Simulation summary

r²SCAN run on CoPt₂Al₄ (space group R-3m, no. 166) finished: mean absorption cross section per unit volume of a small sphere in water at wavelengths from 400 to 700 nm = 23.2 μm² per μm³
r²SCAN run on Ti₅In₂Sb (space group I4/mcm, no. 140), wavelength: 633, thickness: 10 finished: mean absorption cross section per unit volume of a small sphere in water at wavelengths from 400 to 700 nm = 14.3 μm² per μm³, mean absorption cross section per unit volume of a small sphere in water at wavelengths from 700 to 1350 nm = 4.5 μm² per μm³, avg. imaginary dielectric constant from band-to-band transitions (800–2500 nm) = 33.9